Simulation summary

## amorphous tungsten-titanium-silicon (70 at.% W, 11 at.% Ti and 19 at.% Si)
DFT (r2SCAN) results
remark: a learned potential made the glass; some cells are partly ordered; this method failed its lab check
thermal conductivity (electron + phonon) at 600 K: 9.09 W m-1 K-1

## amorphous nickel-platinum-aluminum (54 at.% Ni, 28 at.% Pt and 18 at.% Al)
DFT (r2SCAN) results
remark: a learned potential made the glass; some cells are partly ordered; this method failed its lab check
thermal conductivity (electron + phonon) at 100 K: 3.00 W m-1 K-1
thermal conductivity (electron + phonon) at 150 K: 4.38 W m-1 K-1
thermal conductivity (electron + phonon) at 200 K: 5.74 W m-1 K-1
thermal conductivity (electron + phonon) at 250 K: 7.09 W m-1 K-1
thermal conductivity (electron + phonon) at 400 K: 11.1 W m-1 K-1
thermal conductivity (electron + phonon) at 500 K: 13.9 W m-1 K-1